When RbSrBrCl$_2$ [No. 127] is calculated with r²SCAN+rVV10, the modulus of the strontium nuclear quadrupole coupling e²Qq/h is 22.4 MHz, the highest nuclear quadrupole resonance frequency of strontium is 3.73 MHz, the main component V$_{zz}$ of the EFG tensor at Br is 2.66 ×10²¹ V/m², the EFG asymmetry (Br) is 0.00, the modulus of the bromine nuclear quadrupole coupling e²Qq/h is 19.8 MHz and the highest nuclear quadrupole resonance frequency of bromine is 9.91 MHz.
When P$_2$TeSe$_6$ [No. 146] is calculated with r²SCAN and r²SCAN+rVV10 (remark: signs depend on the cell's orientation), the r$_{33}$^ion is -0.81 pm/V, the r$_{22}$^ion is 1.24 pm/V, the r$_{41}$^ion is 1.96 pm/V, the r$_{51}$^ion is -0.35 pm/V, the r$_{13}$^ion is -0.12 pm/V and the r$_{11}$^ion is -0.14 pm/V.
When Cu$_2$CdSnSeS$_3$ [No. 8] is calculated with HSE06, the calculated E$_{gap}$ is 1.0 eV.
We ran PBEsol on ordered Ta$_{0.5}$Nb$_{0.5}$Pd [No. 99] (with the lattice vectors of TaVPd$_2$) (remark: without LO-TO splitting) and found that its highest optical phonon frequency at Γ is 244 1/cm.
We ran r2SCAN on ordered In$_{0.5}$Ga$_{0.5}$N [No. 122] (remark: signs depend on the cell's orientation) and found that its r$_{41}$^ion is 1.58 pm/V and its r$_{63}$^ion is 1.38 pm/V.
We ran r2SCAN on FeAsP [No. 31] and found that its refractive index n$_a$ (E ∥ a) is 4.315, its index of refraction for b-polarized light is 4.484 and its refractive index for light polarized along the c axis is 4.711.
We ran r²SCAN with HSE06's shift on a-As$_{0.39}$Te$_{0.33}$Se$_{0.28}$ (remark: a learned potential made the glass) and found that its n(1550 nm) is 3.673.
We ran r²SCAN+rVV10 with HSE06 band edges on W$_{0.5}$Mo$_{0.5}$S$_2$/WTe$_2$ bilayer and found that its conduction-band offset (W0.5Mo0.5S2 minus WTe2) is -0.365 eV.